Q: What does GGA-PBEsol give for the (100) surface of monoclinic ordered Mn<sub>2</sub>Ga<sub>0.5</sub>Al<sub>2.5</sub> [No. 12] (11.8 Å film)?
A: The work function φ is 4.6 eV.

Task: estimate the r²SCAN+rVV10 result for tetragonal BaCuAl [No. 129].
Answer: magnetic polarization J 0.045 T and spin polarisation P(E<sub>F</sub>) -5 %

Q: What does r²SCAN+rVV10 give for orthorhombic FrInTe [No. 63]?
A: The tellurium 5p band centre (filled states only, Fermi level at zero) is -2.43 eV.

Task: estimate the r²SCAN result for tetragonal Zr<sub>2</sub>InAl<sub>2</sub> [No. 127].
Answer: nearest-neighbour spacing d(Al–Al) 2.48 Å, nearest-neighbour In–Al distance 2.78 Å and nearest-neighbour Zr–Al distance 2.84 Å

Q: What does r²SCAN give for tetragonal Ti<sub>2</sub>CrIr<sub>2</sub>AuAl<sub>2</sub> [No. 115]?
A: The absolute value of the nuclear quadrupole coupling constant of chromium is 2.25 MHz, the highest-frequency Cr NQR line is 1.12 MHz, the aluminum electric field gradient (V<sub>zz</sub>) is -0.78 ×10²¹ V/m², the Al quadrupolar asymmetry parameter η<sub>Q</sub> is 0.53, the absolute value of the nuclear quadrupole coupling constant of aluminum is 2.75 MHz and the highest-frequency Al NQR line is 0.787 MHz.

Task: estimate the r²SCAN result for orthorhombic CuBSeS [No. 24] (remark: signs depend on the cell's orientation).
Answer: electronic contribution to the Pockels coefficient r<sub>41</sub> 0.71 pm/V, electronic contribution to the Pockels coefficient r<sub>52</sub> 0.74 pm/V and electronic contribution to the Pockels coefficient r<sub>63</sub> 0.72 pm/V

Task: estimate the r²SCAN result for non-crystalline tantalum zirconium aluminum oxide (Zr/(Ta+Zr+Al) = 0.26, Al/(Ta+Zr+Al) = 0.1) (remark: a learned potential made the glass).
Answer: static dielectric constant ε<sub>0</sub> 18.335

Q: What does HSE06 with spin–orbit coupling give for holes in hexagonal digallium trisulfide?
A: The S at carrier concentration 1e+18 cm⁻³ and T = 300 K is 600 uV/K, the S at carrier concentration 1e+19 cm⁻³ and T = 300 K is 403 uV/K, the S at carrier concentration 1e+20 cm⁻³ and T = 300 K is 216 uV/K and the S at carrier concentration 1e+21 cm⁻³ and T = 300 K is 68 uV/K.

Task: estimate the HSE result for trigonal Pd<sub>3</sub>P<sub>2</sub>Se<sub>6</sub>S<sub>2</sub> [No. 164].
Answer: calculated energy band gap 2.1 eV

Task: estimate the r²SCAN+U result for monoclinic K<sub>6</sub>Co<sub>2</sub>O<sub>7</sub> [No. 14].
Answer: site magnetic moment (max.) 2.91 μB, magnetic polarization J 0.00 T and energy advantage of parallel spin alignment over the best alternative arrangement -157 meV per magnetic atom

Q: What does r²SCAN give for the InGaP<sub>2</sub>(001)–Zr<sub>5</sub>Ge<sub>3</sub> interface?
A: The areal energy density of the interface is -0.19 J/m^2.

Task: estimate the PBE0 result for a complex of a Zr substitutional on Al and an O substitutional on N in wurtzite aluminium nitride.
Answer: double donor level (1+/2+) above E<sub>v</sub> 3.99 eV, donor level (0/1+) above E<sub>v</sub> 4.82 eV, acceptor level (1-/0) above E<sub>v</sub> 5.08 eV and double acceptor level (2-/1-) above E<sub>v</sub> 5.72 eV